Task: estimate the r2SCAN+rVV10 result for amorphous Ge27In18Se55 (remark: a learned potential made the glass).
Answer: density ρ 5.083 g cm⁻³, Young modulus 28.852 GPa, average coordination number 3.203, mean bond length ⟨d⟩ 2.586 Å and ΔE_f -0.325 eV atom⁻¹